Computed values

We ran HSE06 hybrid DFT on Cs₂CeFe₂O₆ in R-3m and found that its calculated VBM–CBM gap is 2.67 eV. We ran HSE06 hybrid DFT on C14H12CoN4O5 in C2/m and found that its calculated VBM–CBM gap is 2.12 eV. When GeTe in Cmcm is calculated with HSE06 hybrid DFT, the calculated VBM–CBM gap is 0.50 eV. Experimentally, GeTe (R3m) has an optical gap of 0.8 eV (crystalline, approximate absorption edge, probably Burstein-shifted above the true gap). When Ta₄V₂C₃ in P3m1 (cell parameters taken from Ta₄Nb₂C₃) is calculated with DFT (PBEsol), the calculated VBM–CBM gap is 0.00 eV. We ran HSE06 hybrid DFT on Zn₅Ir₆Al in Immm (uniaxial strain ε = +2% along [100]) and found that its calculated VBM–CBM gap is 0.00 eV. We ran HSE06 hybrid DFT on TaNbAl₆ in P4/nmm (2/2 SL) and found that its calculated VBM–CBM gap is 0.00 eV. We ran HSE06 hybrid DFT on La₂Rh₆BC in Fm-3m and found that its calculated VBM–CBM gap is 0.00 eV. When Ag₂HgGeSe₂Te₂ in P1 is calculated with AK13 (remark: doubtful: so small a gap may close between the k-points), the calculated VBM–CBM gap is 0.05 eV. When MgPd₂F₈ in C2/m is calculated with HSE06 hybrid DFT, the calculated VBM–CBM gap is 3.14 eV. We ran r²SCAN+rVV10 on La3ScSe4 in Cmmm and found that its calculated VBM–CBM gap is 0.00 eV. When LaGeTe₃ in P-31m is calculated with MGGAC, the calculated VBM–CBM gap is 1.22 eV. When Fr₂RaAm₂O₇ in I4/mmm is calculated with HSE06 hybrid DFT, the calculated VBM–CBM gap is 2.73 eV. When AgGa₃As₂Te₂ in P-4m2 is calculated with HISS, the calculated VBM–CBM gap is 1.12 eV. We ran HSE06 hybrid DFT on TaSb₄ in C2/c and found that its calculated VBM–CBM gap is 0.00 eV. We ran HSE12s on PdSnS₄ in P2/m and found that its calculated VBM–CBM gap is 1.12 eV. We ran DD-RSH-CAM with spin-orbit coupling on chalcopyrite ZnSiN₂ and found that its calculated VBM–CBM gap is 5.35 eV.